{"compound": "La5Ga2Te2", "space_group": "Cmce", "method": "r2SCAN+rVV10", "shear modulus [GPa]": 21.8, "Young's modulus [GPa]": 57.4, "Poisson ratio": 0.32, "density [g/cm³]": 6.44, "hydrostatic bulk modulus [GPa]": 51.7, "universal anisotropy index": 0.64}
{"compound": "MgCoF5", "space_group": "P2_1/c, no. 14", "method": "DFT-HSE06", "calculated band gap [eV]": 4.08}
{"compound": "NaNiHP2O7", "space_group": "P-1, no. 2", "method": "r2SCAN+U", "calculated band gap [eV]": 4.67}
{"compound": "Ca4BiNSe", "space_group": "Cmcm", "method": "r2SCAN+rVV10", "hole mass (along c) [m_e]": 0.29, "hole mass (along b) [m_e]": 0.48, "hole mass (along a) [m_e]": 0.70}
{"compound": "CaRuPtSi2", "space_group": "I-4m2, no. 119", "method": "DFT-r2SCAN", "bulk modulus [GPa]": 138}
{"compound": "molybdenum(III) fluoride (MoF3)", "space_group": "R-3c, no. 167", "system": "at T = 300 K", "method": "r2SCAN+U", "lattice thermal conductivity within one 100 nm grain (a) [W/(m K)]": 5.7, "lattice thermal conductivity within one 100 nm grain (b) [W/(m K)]": 5.7, "lattice thermal conductivity within one 100 nm grain (c) [W/(m K)]": 9.4}
{"compound": "Ba2Li3Ge", "space_group": "R-3m, no. 166", "method": "AM05", "volume [Å³/atom]": 28.3}
{"compound": "LaNi2Rh", "space_group": "R-3m", "method": "DFT-r2SCAN", "volume [Å³/atom]": 18.2}
{"compound": "Zr5PdIn4", "space_group": "P4/mmm, no. 123", "method": "DFT-r2SCAN", "reflectance (450 nm) [%]": 45, "reflectance (550 nm) [%]": 48, "reflectance (633 nm) [%]": 48, "reflectance (650 nm) [%]": 48}
{"compound": "CdAlSbSe", "space_group": "R3m, no. 160", "system": "hole-type charge carriers", "method": "HSE06+SOC", "highest power factor over relaxation time (with a coefficient of at least 100 microvolt per K, 900 K) [×10¹⁰ W/(m K² s)]": 20}
{"compound": "Sc3RhNi2Sn3", "space_group": "P-62m", "system": "(10-10) surface, 12.6 Å film", "method": "DFT-HSE06", "remark": "doubtful: it includes the strain energy of another functional's geometry", "surface energy [J/m2]": 1.60}
{"compound": "InGaNAs", "space_group": "Pmn2_1, no. 31", "method": "MS1", "volume [Å³/atom]": 18.9}
{"compound": "CsTlIn2Br4", "space_group": "P2/m", "method": "WC", "remark": "doubtful", "hole mass (harmonic mean over directions) [m_e]": 1.171}
{"compound": "BaScCuSe3", "space_group": "Cmcm, no. 63", "method": "DFT-HSE06", "calculated smallest direct gap [eV]": 1.755}
{"compound": "Ta4CoNi", "space_group": "I422, no. 97", "method": "DFT-r2SCAN", "elastic constant (C11) [GPa]": 346, "elastic constant (C12) [GPa]": 213, "elastic constant (C13) [GPa]": 147, "elastic constant (C33) [GPa]": 406, "elastic constant (C44) [GPa]": 88.7, "elastic constant (C66) [GPa]": 45.1}
{"compound": "tantalum(IV) oxide (TaO2)", "space_group": "P-3m1, no. 164", "method": "rev-vdW-DF2", "lowest optical phonon at the zone centre (negative if imaginary) [cm⁻¹]": 325.0}
{"compound": "KInGe2O6", "space_group": "C2/c, no. 15", "method": "DFT-r2SCAN", "distance to the next valence band [eV]": 0.00}
{"compound": "BaAgInGe2", "space_group": "I-4m2, no. 119", "method": "DFT-r2SCAN", "field gradient Vzz (Ba) [×10²¹ V/m²]": 3.77, "field gradient's asymmetry (Ba)": 0.00, "quadrupole coupling size (Ba) [MHz]": 21.5, "highest NQR line (Ba) [MHz]": 10.8, "field gradient Vzz (Ag) [×10²¹ V/m²]": -3.39, "field gradient's asymmetry (Ag)": 0.00}
{"compound": "Nb14WMn", "space_group": "P4/mmm, no. 123", "method": "DFT-r2SCAN", "electrons per atom (filled shells, Nb 4d)": 4.3, "band centre from the Fermi level (filled shells, Nb 4d) [eV]": -1.76, "electrons per atom (filled shells, W 5d)": 4.9, "band centre from the Fermi level (filled shells, W 5d) [eV]": -2.00, "electrons per atom (filled shells, Mn 3d)": 5.5, "band centre from the Fermi level (filled shells, Mn 3d) [eV]": -2.80}
{"compound": "AgMgGaSe3", "space_group": "Cm", "system": "at 300 K", "method": "r2SCAN+rVV10", "lattice thermal conductivity within one 100 nm grain (a) [W/(m K)]": 0.73, "lattice thermal conductivity within one 100 nm grain (b) [W/(m K)]": 1.7, "lattice thermal conductivity within one 100 nm grain (c) [W/(m K)]": 0.76}
{"compound": "NiLiAs", "space_group": "F-43m", "method": "DFT-PBEsol", "density of states within about 0.2 eV of the Fermi level [states/eV per atom]": 0.564, "mean Fermi velocity [10⁵ m/s]": 6.549, "shear modulus (Hill average) [GPa]": 32.40, "Young's modulus (Hill average) [GPa]": 87.37, "elastic constant C11 [GPa]": 136.2, "elastic constant C12 [GPa]": 76.03}
{"compound": "Ru4Ir3", "space_group": "P63/m", "method": "DFT-r2SCAN", "states at Fermi level with spin-orbit coupling [per eV per atom]": 0.79, "cohesive energy with spin-orbit coupling [eV/atom]": 6.27}
{"compound": "Sn (100) on top of Mo2B (101)", "method": "r2SCAN+rVV10", "work of separation [J/m²]": 2.95, "work of adhesion (at most twice the metal's surface energy) [J/m²]": 1.19, "contact angle [degrees]": 0, "spacing [Å]": 1.86}
{"compound": "U4Re7Si6", "space_group": "Im-3m, no. 229", "system": "gallium at the silicon position, 1 of 12 replaced", "method": "DFT-PBEsol", "density of states within about 0.4 eV of the Fermi level [states/eV per atom]": 0.899}
{"compound": "UGeS", "space_group": "P4/nmm", "method": "DFT-r2SCAN", "quadrupole coupling size (S) [MHz]": 1.56, "highest NQR line (S) [MHz]": 0.780}
{"compound": "Ce(TeO3)2", "space_group": "P2_1/c, no. 14", "method": "r2SCAN shifted to the HSE06 gap", "calculated onset above band gap [eV]": 0.08, "onset of direct absorption at 10 per μm [eV]": 2.97, "direct absorption at 589 nm [per μm]": 0.00, "efficiency of an ideal solar cell 0.5 μm thick by direct absorption [%]": 6.9}
{"compound": "HfMoFe4Ga2", "space_group": "P4/mmm, no. 123", "system": "double counting: fixed, bands: pbesol, kelvin: 600", "method": "PBEsol+DMFT at 600 K with a fixed double counting", "magnetic ions' share of the states at the poorer edge of the gap by DMFT, taken as 0 if there is no gap or a wide band sets it [%]": 0.00}
{"compound": "Y2HfNiCu2Al3", "space_group": "Amm2, no. 38", "method": "HSE12s", "density of states within about 0.2 eV of the Fermi level [states/eV per atom]": 0.583}
{"compound": "CoTeBr", "space_group": "C2/m, no. 12", "system": "nanosheet, 3 layers thick", "method": "rVV10", "cleavage energy [J/m2]": 0.42}
{"compound": "BaZn2Sn2O7", "space_group": "I4/mmm, no. 139", "method": "DFT-HSE06", "calculated band gap [eV]": 2.84}
{"compound": "Cu2MnSiSe2Te2", "space_group": "Fmm2", "method": "DFT-r2SCAN", "hole mass (harmonic mean over directions) [m_e]": 0.277, "largest spin moment on one atom [μB]": 4.423}
{"compound": "Ca2BiRhO6", "space_group": "P2_1/c, no. 14", "method": "DFT-r2SCAN", "energy above hull [meV/atom]": 37, "cohesive energy [eV/atom]": 4.82, "density [g/cm³]": 6.49, "formation energy with spin-orbit coupling [eV/atom]": -1.887}